First-principles data

Ti₆RhAu (Pm3̄, cubic) was studied in DFT-r2SCAN, where its unscreened plasma frequency equals 3.03 eV, its rms Fermi velocity ⟨v_F²⟩^(1/2) equals 2.62 ×10⁵ m/s, its figure of merit ρ0λ equals 14.9 ×10⁻¹⁶ Ω m² and its spin polarization of the current equals 16 %.

Within DFT-r2SCAN, TiNbAuGa (Pmmm, orthorhombic) is found to have an unscreened plasma frequency of 3.47 eV, an rms Fermi velocity ⟨v_F²⟩^(1/2) of 3.78 ×10⁵ m/s, a figure of merit ρ0λ of 16.8 ×10⁻¹⁶ Ω m², a smallest intraband plasma frequency of 3.22 eV, a highest plasma frequency ωp in any direction of 3.90 eV and a ρλ along the most favorable axis of 13.9 ×10⁻¹⁶ Ω m².

Within DFT-r2SCAN, ZrCrNi₄ (F4̄3m, cubic) is found to have an unscreened plasma frequency of 2.12 eV, an rms Fermi velocity ⟨v_F²⟩^(1/2) of 1.77 ×10⁵ m/s and a figure of merit ρ0λ of 21.5 ×10⁻¹⁶ Ω m².

Within DFT-r2SCAN, V₃Co₄Zn (P4/mmm, tetragonal) is found to have an unscreened plasma frequency of 2.06 eV, an rms Fermi velocity ⟨v_F²⟩^(1/2) of 1.69 ×10⁵ m/s, a figure of merit ρ0λ of 22.3 ×10⁻¹⁶ Ω m², a smallest intraband plasma frequency of 2.05 eV, a highest plasma frequency ωp in any direction of 2.08 eV and a ρλ along the most favorable axis of 19.7 ×10⁻¹⁶ Ω m².

HfNb₂Mo₈ (C2/m, monoclinic) was studied in DFT-r2SCAN, where its unscreened plasma frequency equals 6.17 eV, its rms Fermi velocity ⟨v_F²⟩^(1/2) equals 6.97 ×10⁵ m/s, its figure of merit ρ0λ equals 9.57 ×10⁻¹⁶ Ω m², its smallest intraband plasma frequency equals 5.32 eV, its highest plasma frequency ωp in any direction equals 6.63 eV and its ρλ along the most favorable axis equals 8.57 ×10⁻¹⁶ Ω m².

Ti₃VGa₂ (Cmmm, orthorhombic) was studied in DFT-r2SCAN, where its unscreened plasma frequency equals 2.73 eV, its rms Fermi velocity ⟨v_F²⟩^(1/2) equals 2.53 ×10⁵ m/s, its figure of merit ρ0λ equals 18.2 ×10⁻¹⁶ Ω m², its smallest intraband plasma frequency equals 2.63 eV, its highest plasma frequency ωp in any direction equals 2.77 eV and its ρλ along the most favorable axis equals 17.8 ×10⁻¹⁶ Ω m².

Ni5Cu (Cmmm) was studied in DFT-r2SCAN, where its unscreened plasma frequency equals 5.96 eV, its rms Fermi velocity ⟨v_F²⟩^(1/2) equals 3.54 ×10⁵ m/s, its figure of merit ρ0λ equals 7.16 ×10⁻¹⁶ Ω m², its smallest intraband plasma frequency equals 5.81 eV, its highest plasma frequency ωp in any direction equals 6.22 eV and its ρλ along the most favorable axis equals 6.46 ×10⁻¹⁶ Ω m².

Within DFT-r2SCAN, Dy2Co3Si5 (Ibam) is found to have an unscreened plasma frequency of 2.72 eV, an rms Fermi velocity ⟨v_F²⟩^(1/2) of 3.03 ×10⁵ m/s, a figure of merit ρ0λ of 21.9 ×10⁻¹⁶ Ω m², a smallest intraband plasma frequency of 2.40 eV, a highest plasma frequency ωp in any direction of 3.03 eV and a ρλ along the most favorable axis of 18.7 ×10⁻¹⁶ Ω m².

Within DFT-r2SCAN, Hf₄Rh₅Ir (C2/m, monoclinic) is found to have an unscreened plasma frequency of 3.13 eV, an rms Fermi velocity ⟨v_F²⟩^(1/2) of 4.13 ×10⁵ m/s, a figure of merit ρ0λ of 22.5 ×10⁻¹⁶ Ω m², a smallest intraband plasma frequency of 2.79 eV, a highest plasma frequency ωp in any direction of 3.53 eV and a ρλ along the most favorable axis of 19.0 ×10⁻¹⁶ Ω m².

Mn₃Se₄ (P1̄, triclinic) was studied in DFT-r2SCAN, where its unscreened plasma frequency equals 0.87 eV, its rms Fermi velocity ⟨v_F²⟩^(1/2) equals 2.35 ×10⁵ m/s, its figure of merit ρ0λ equals 173 ×10⁻¹⁶ Ω m², its smallest intraband plasma frequency equals 0.54 eV, its highest plasma frequency ωp in any direction equals 1.17 eV and its ρλ along the most favorable axis equals 112 ×10⁻¹⁶ Ω m².

RhPtAl (I4mm, tetragonal) was studied in DFT-r2SCAN, where its unscreened plasma frequency equals 6.21 eV, its rms Fermi velocity ⟨v_F²⟩^(1/2) equals 6.91 ×10⁵ m/s, its figure of merit ρ0λ equals 8.96 ×10⁻¹⁶ Ω m², its smallest intraband plasma frequency equals 5.43 eV, its highest plasma frequency ωp in any direction equals 6.56 eV and its ρλ along the most favorable axis equals 8.02 ×10⁻¹⁶ Ω m².

NiCuZn₆ (I4/mmm, tetragonal) was studied in DFT-r2SCAN, where its unscreened plasma frequency equals 7.64 eV, its rms Fermi velocity ⟨v_F²⟩^(1/2) equals 11.6 ×10⁵ m/s, its figure of merit ρ0λ equals 10.0 ×10⁻¹⁶ Ω m², its smallest intraband plasma frequency equals 6.48 eV, its highest plasma frequency ωp in any direction equals 8.16 eV and its ρλ along the most favorable axis equals 8.70 ×10⁻¹⁶ Ω m².